DFT results

ε1-Cu3Ge in Pmmn
functional: DFT-r2SCAN
average linear thermal expansion coefficient at 100 K: 13.9 ppm/°C
average linear thermal expansion coefficient at 200 K: 18.0 ppm/°C
average linear thermal expansion coefficient at 300 K: 18.9 ppm/°C
average linear thermal expansion coefficient at 400 K: 19.3 ppm/°C
average linear thermal expansion coefficient at 500 K: 19.5 ppm/°C
average linear thermal expansion coefficient at 700 K: 19.7 ppm/°C

tetragonal Nb3B2 in P4/mbm
functional: DFT-r2SCAN
average linear thermal expansion coefficient at 100 K: 1.9 ppm/°C
average linear thermal expansion coefficient at 200 K: 4.1 ppm/°C
average linear thermal expansion coefficient at 300 K: 5.3 ppm/°C
average linear thermal expansion coefficient at 400 K: 5.8 ppm/°C
average linear thermal expansion coefficient at 500 K: 6.2 ppm/°C
average linear thermal expansion coefficient at 700 K: 6.5 ppm/°C
expt.: linear thermal expansion coefficient = 13.8 10⁻⁶/K (300 to 1300 K)

molybdenite (MoS2) in P63/mmc
functional: r2SCAN+rVV10
average linear thermal expansion coefficient at 1000 K: 7.6 ppm/°C
average linear thermal expansion coefficient at 1300 K: 7.6 ppm/°C

RuIr3O8 in Immm
functional: DFT-r2SCAN
average linear thermal expansion coefficient at 1000 K: 5.7 ppm/°C
average linear thermal expansion coefficient at 1300 K: 5.9 ppm/°C